First-principles data

r2SCAN+rVV10 with HSE06 band edges run on niobium trisulfide (space group #14), F replacing S (F_S), Wyckoff site 4e at 0.13, 0.07, 0.92, growth conditions giving the lowest defect formation energy (remark: further charges may be stable) finished: formation energy E_f of the defect with charge 0 for a Fermi level at the top of the valence band = 0.99 eV, formation energy E_f of the defect with charge -1 for a Fermi level at the top of the valence band = 1.77 eV